Calculated properties

PET-MAD-S 1.6 (machine-learned potential) gives Al3B2As4Sb [Cm, No. 8] a cell volume V of 399.5 Å³ and a number of atoms in the cell of 20.

DFT-LDA predicts that Mg2PdAl [P4/mmm, No. 123] has a cell volume V of 65.52 Å³ and a number of formula units Z of 1.

rMS-RPBEl gives chalcopyrite CdSiAs2 a cell volume V of 390.1 Å³, a number of formula units Z of 4 and a volume per atom of 24.38 Å³.

DFT (PBEsol) gives cubic ReO3 a cell volume V (Z = 1) of 52.61 Å³ and a volume per atom of 13.15 Å³.

rSCAN gives RbSbTe2 [R-3m] a cell volume V (hexagonal axes) of 452.1 Å³ and a number of formula units Z of 3.

PET-OMat-S (machine-learned potential) predicts that MgAl2S4 [Fd-3m, No. 227] has a cell volume V (56 atoms) of 1074 Å³.

r2SCAN meta-GGA predicts that defect pyrochlore CsTaTeO6 [Imma, No. 74] has a cell volume V of 550.4 Å³ and a number of formula units Z of 4.

r2SCAN+rVV10 predicts that ordered Zr3Se0.5S1.5 [Amm2, No. 38] has a cell volume V (20 atoms) of 396.9 Å³.

r2SCAN meta-GGA gives cubic double perovskite Sr2AlSbO6 a cell volume V (40 atoms) of 469.2 Å³.

r2SCAN+rVV10 predicts that NaDyO2 [I41/amd, No. 141] has a cell volume V (16 atoms) of 213.1 Å³ and a volume per atom of 13.32 Å³.

r2SCAN meta-GGA gives Ba2AlTaO6 [Fm-3m, No. 225] a cell volume V (40 atoms) of 507.2 Å³.

r2SCAN+rVV10 gives Ti2RuO7 [Cmc21, No. 36] a cell volume V of 436.0 Å³ and a number of formula units Z of 4.

Stillinger-Weber (force field) predicts that CdZn3TeSSe2 [Amm2, No. 38] has a cell volume V (16 atoms) of 392.5 Å³.

DFT (PBEsol) gives LuCuSrSe3 [Cmcm, No. 63] a cell volume V (Z = 4) of 547.8 Å³ and a volume per atom of 22.83 Å³.

PET-OMat-S (machine-learned potential) predicts that Mg2STe [P3m1] has a cell volume V (12 atoms) of 341.0 Å³.

DFT (PBE) predicts that RbSrI3 [Pnma, No. 62] has a cell volume V of 949.2 Å³ and a number of atoms in the cell of 20.

DFT (PBE) predicts that Tm2Pt2In [P4/mbm, No. 127] has a cell volume V (Z = 2) of 215.7 Å³.

r2SCAN meta-GGA gives Nb5C4 [I4/m, No. 87] a cell volume V (Z = 2) of 222.3 Å³ and a volume per atom of 12.35 Å³.

r2SCAN meta-GGA predicts that MgBe7O8 [P3m1, No. 156] has a cell volume V of 118.7 Å³ and a number of formula units Z of 1.

r2SCAN+D3(BJ) predicts that TaW3S3Se5 [P3m1, No. 156] has a cell volume V of 238.6 Å³ and a number of atoms in the cell of 12.

DFT (PBEsol) predicts that La2FeAlO6 [P4/mmm, No. 123] has a cell volume V of 108.6 Å³ and a number of atoms in the cell of 10.

HSE06 hybrid DFT predicts that Nb2W [P-3m1, No. 164] has a cell volume V of 50.93 Å³ and a number of atoms in the cell of 3.

HSE06 hybrid DFT gives Co4AlGa2Ge [Pmmm, No. 47] (remark: doubtful) a cell volume V of 94.32 Å³, a number of atoms in the cell of 8 and a volume per atom of 11.79 Å³.

r2SCANh predicts that Gd2Mo2O7 [Fd-3m, No. 227] has a cell volume V of 1106 Å³ and a number of atoms in the cell of 88.

r2SCAN meta-GGA predicts that Sc2NiIn8 [P4/mmm, No. 123] has a cell volume V (11 atoms) of 238.8 Å³ and a volume per atom of 21.71 Å³.

r2SCAN+D4 predicts that CeRu4P12 [Im-3, No. 204] has a cell volume V of 519.9 Å³ and a number of atoms in the cell of 34.

DFT (PBEsol) gives ScPt2Ga4 [R-3m, No. 166] a cell volume V (hexagonal axes, 21 atoms) of 343.5 Å³.

r2SCAN meta-GGA predicts that TaW3 [Immm, No. 71] has a cell volume V of 130.6 Å³, a number of atoms in the cell of 8 and a volume per atom of 16.32 Å³.

SevenNet-0 (machine-learned potential) gives InAlO3 [R3c, No. 161] a cell volume V (hexagonal axes) of 316.8 Å³ and a number of formula units Z of 6.

HSE06 hybrid DFT predicts that AgInSe2 [R-3m, No. 166] has a cell volume V (hexagonal axes) of 272.3 Å³ and a number of atoms in the cell of 12.

r2SCAN meta-GGA gives SrP2 [P21/m, No. 11] a cell volume V (Z = 2) of 138.7 Å³ and a volume per atom of 23.12 Å³.

r2SCAN meta-GGA predicts that Ba2ThF8 [I4/mmm, No. 139] has a cell volume V (22 atoms) of 452.1 Å³.